Simulation summary

Compound; System; Functional; Average volume per atom [A^3/atom]
L11 PtCu; under an applied pressure of 5 GPa; GGA-PBEsol; 13.1